First-principles data

SrAlH$_{4}$I [C2/m, #12] / DFT (r2SCAN) / mean Bader charge (Sr) 1.57 e / mean Bader charge (Al) 2.30 e / mean Bader charge (H) -0.78 e / mean Bader charge (I) -0.75 e
Ba3VO5 [P4/ncc] / r²SCAN+U / mean Bader charge (Ba) 1.55 e / mean Bader charge (V) 2.02 e / mean Bader charge (O) -1.33 e
Rb$_{2}$Np$_{2}$SnSe$_{6}$ [C2/m, #12] / r²SCAN+rVV10 / mean Bader charge (Rb) 0.81 e / mean Bader charge (Np) 1.91 e / mean Bader charge (Sn) 0.96 e / mean Bader charge (Se) -1.07 e
UPa2K2Te6 [C2/m] / r²SCAN+rVV10 / mean Bader charge (K) 0.80 e / mean Bader charge (Pa) 1.82 e / mean Bader charge (U) 1.67 e / mean Bader charge (Te) -1.15 e
LiMg$_{3}$(PO$_{4}$)(P$_{2}$O$_{7}$) [Pnma, #62] / DFT (r2SCAN) / mean Bader charge (Li) 0.91 e / mean Bader charge (Mg) 1.78 e / mean Bader charge (P) 3.89 e / mean Bader charge (O) -1.63 e
C$_{6}$H$_{18}$Si$_{2}$Te [C2/c, #15] / r²SCAN+rVV10 / mean Bader charge (Si) 2.63 e / mean Bader charge (C) -0.81 e / mean Bader charge (H) 0.03 e / mean Bader charge (Te) -0.94 e
BaDyCo4O7 [Cmc21] / r²SCAN+U / mean Bader charge (Ba) 1.60 e / mean Bader charge (Dy) 2.21 e / mean Bader charge (Co) 1.36 e / mean Bader charge (O) -1.32 e
TlAg$_{2}$ICl$_{2}$ [P2$_{1}$/m, #11] / r²SCAN+rVV10 / mean Bader charge (Tl) 0.74 e / mean Bader charge (Ag) 0.41 e / mean Bader charge (I) -0.28 e / mean Bader charge (Cl) -0.64 e
Sr$_{4}$Ta$_{2}$O$_{9}$ [P6$_{3}$/m, #176] / DFT (r2SCAN) / mean Bader charge (Sr) 1.63 e / mean Bader charge (Ta) 2.91 e / mean Bader charge (O) -1.37 e
ilmenite-type AgSbO$_{3}$ / DFT (r2SCAN) / mean Bader charge (Ag) 0.72 e / mean Bader charge (Sb) 3.01 e / mean Bader charge (O) -1.24 e
Ca2AuGe3 [Fddd] / DFT (r2SCAN) / mean Bader charge (Ca) 1.43 e / mean Bader charge (Au) -1.13 e / mean Bader charge (Ge) -0.58 e
NbPd2Pt5 [I4/mmm] / DFT (r2SCAN) / mean Bader charge (Nb) 1.77 e / mean Bader charge (Pd) 0.06 e / mean Bader charge (Pt) -0.38 e
Ba$_{2}$Ca(HPO$_{4}$)$_{2}$(H$_{2}$PO$_{4}$)$_{2}$ [P2$_{1}$/c, #14] / DFT (r2SCAN) / mean Bader charge (Ba) 1.72 e / mean Bader charge (Ca) 1.67 e / mean Bader charge (H) 0.66 e / mean Bader charge (P) 3.87 e / mean Bader charge (O) -1.54 e
Mn$_{3}$SnC [Pm$\bar{3}$m, #221] / DFT (r2SCAN) / mean Bader charge (Mn) 0.72 e / mean Bader charge (Sn) -0.48 e / mean Bader charge (C) -1.68 e
Mn$_{3}$Pd$_{4}$Cu [Fmmm, #69] / DFT (r2SCAN) / mean Bader charge (Mn) 0.83 e / mean Bader charge (Pd) -0.65 e / mean Bader charge (Cu) 0.09 e
CsKReS4 [P21/m] / r²SCAN+rVV10 / mean Bader charge (Cs) 0.83 e / mean Bader charge (K) 0.83 e / mean Bader charge (Re) 1.35 e / mean Bader charge (S) -0.75 e
Ni2PdGe4 [R-3m] / DFT (r2SCAN) / mean Bader charge (Ni) -0.30 e / mean Bader charge (Pd) -0.38 e / mean Bader charge (Ge) 0.24 e
C19H11N3 [P-1] / r²SCAN+rVV10 / mean Bader charge (C) 0.15 e / mean Bader charge (H) 0.08 e / mean Bader charge (N) -1.26 e
Ag2Au8Zn [C2/m] / DFT (r2SCAN) / mean Bader charge (Ag) 0.26 e / mean Bader charge (Au) -0.16 e / mean Bader charge (Zn) 0.73 e
CaMn$_{2}$HfO$_{6}$ [R3, #146] / r²SCAN+U / mean Bader charge (Ca) 1.61 e / mean Bader charge (Mn) 1.78 e / mean Bader charge (Hf) 2.67 e / mean Bader charge (O) -1.31 e
Be$_{2}$Te$_{7}$Cl$_{6}$ [Pnnm, #58] / r²SCAN+rVV10 / mean Bader charge (Be) 1.72 e / mean Bader charge (Te) 0.22 e / mean Bader charge (Cl) -0.83 e
CsYHgI6 [C2] / r²SCAN+rVV10 / mean Bader charge (Cs) 0.84 e / mean Bader charge (Y) 1.98 e / mean Bader charge (Hg) 0.50 e / mean Bader charge (I) -0.55 e
Ca$_{5}$Ga$_{2}$Sb [I4/mcm, #140] / DFT (r2SCAN) / mean Bader charge (Ca) 1.29 e / mean Bader charge (Ga) -2.03 e / mean Bader charge (Sb) -2.38 e
C14H18I2N2P2 [P21] / r²SCAN+rVV10 / mean Bader charge (C) -0.02 e / mean Bader charge (H) 0.06 e / mean Bader charge (P) 1.58 e / mean Bader charge (N) -1.60 e / mean Bader charge (I) -0.34 e